DFT results

| Formula | Space group | System | Functional | Remark | Result |
|---|---|---|---|---|---|
| monoclinic HfO₂ | #14 | Cu–Sn defect pair (Cuᵢ–Sn_Hf) | HSE06 hybrid DFT | some electrons of Sn_Hf–Cu_i(-3) may be the host's own; the host may rearrange around Sn_Hf–Cu_i(-3) | metastable transition level above valence band (-2/-3) 5.02 eV; metastable transition level below conduction band (-2/-3) 0.67 eV |
| rhombohedral MoS₂(0001) covered by monoclinic BiS₂(110) | - | - | r2SCAN+rVV10 | - | work of separation 0.31 J/m²; shortest distance across 3.21 Å; interface dipole -0.08 eV |
| tetragonal LiSi₂B | #137 | - | r2SCAN meta-GGA | - | static dielectric constant 18.5 |
| P4/mmm TaRu(101) on P63/mmc Ti2AlN(10-10) | - | - | r2SCAN+rVV10 | - | work of separation 2.85 J/m²; shortest distance across 2.21 Å; contact potential 0.65 eV |
| zircon-type HfSiO₄ | - | P replacing Si (P_Si), in the growth that favours it most | r2SCAN with HSE06 band edges | further charges may be stable | formation energy with Fermi level at valence band top (charge +1) -3.89 eV; formation energy with Fermi level at valence band top (charge -1) 7.35 eV |
| rhombohedral Sr₆YRh(BO₃)₆ | #148 | O vacancy (V_O), site 18f at 0.01 0.26 0.19, in the growth that favours it most | r2SCAN with HSE06 band edges | further charges may be stable | formation energy with Fermi level in mid gap 2.82 eV |
| NdHf3S6 | Cmcm | (011) surface | r2SCAN+rVV10 | - | work function 4.19 eV |
| cubic SrSe(100) covered by MAX-phase V₂GaC(101̄0) | - | - | r2SCAN+rVV10 | - | shortest distance across 2.56 Å; interface dipole 1.41 eV |